compound & space group & functional & bulk modulus [GPa] \\
\hline
Zr4Co4Si7 & I4/mmm & r2SCAN & 188 \\
ThCu₂P₂ & P3̄m1, no. 164 & r2SCAN & 117 \\
TiPd₂O₆ & P3̄1m, no. 162 & MACE-MPA-0 (machine-learned potential) & 191 \\
LaAuIn5 & P4/mmm & PBEsol & 65 \\
LaCoNi & Imma, no. 74 & r2SCAN & 84 \\
Y2ScRu2 & Immm & r2SCAN & 96 \\
Ga₂SiSe & I4̄2d, no. 122 & r2SCAN & 64 \\
YMg₂Pd & Cmcm, no. 63 & r2SCAN & 64 \\
Sr₄SnN₄ & P1̄, no. 2 & r2SCAN & 74 \\
Ta₅Ga₂As & Fmmm, no. 69 & r2SCAN & 201 \\
SrAu₁₀Zn₂ & Fmmm, no. 69 & r2SCAN & 106 \\
VRuCoSi₃ & Pmm2, no. 25 & PET-OMat-S (machine-learned potential) & 169 \\